Calculated properties

compound & space group & system & functional & result \\
\hline
La6MnSn2S14 & P3, No. 143 & - & DFT-r2SCAN & main component Vzz of the EFG tensor at Mn -0.062 ×10²¹ V/m²; Mn-site field-gradient asymmetry parameter 0.00; magnitude of e²qQ/h at the Mn site 0.496 MHz; frequency of the uppermost Mn NQR line 0.149 MHz \\
Fe2Si & P-3m1 & +1% biaxial strain in the (0001) plane, other dimensions held & HISS & net magnetization 1.69 μB/atom \\
BaMg2Au2Sn2 & R-3m, No. 166 & - & DFT-r2SCAN & DOS at the Fermi level (SOC included) 0.25 per eV per atom \\
KLi4NbO5 & P-1, No. 2 & V_O, 2i site, fractional coordinates 0.42, 0.71, 0.87, growth regime where this defect forms most readily & r²SCAN with HSE06 band edges & E_form at the VBM (q = +2) -4.99 eV; E_form at the VBM (q = +1) -1.80 eV; E_form at the VBM (q = 0) 1.70 eV; E_form at the VBM (q = -1) 6.56 eV \\
tetragonal TiAl3(112) grown on rhombohedral NiS(11-20) & - & - & r²SCAN+rVV10 & interface separation energy 2.63 J/m^2; shortest nearest-neighbor distance across the interface 2.25 Å; junction contact potential -1.50 eV \\
KNaCd3O4 & Cm & - & DFT-r2SCAN & mh* along b 0.89 m0; hole effective mass along a direction 21° from [101] 12 m0; hole effective mass along a direction 3° from [10−1] 18 m0 \\
CaBi3 & Cmcm, No. 63 & - & r²SCAN+rVV10 & product of resistivity and electron mean free path along the least favourable axis 19.4 ×10⁻¹⁶ Ω m² \\
LaVON & P4/nmm, No. 129 & - & DFT-r2SCAN & enthalpy of formation -2.08 eV atom⁻¹ \\